Computed values

monoclinic Cd31PoSe24S8 in No. 8 / HSEsol / density: 5.54 g/cm³ / energy above competing phases: 24 meV/atom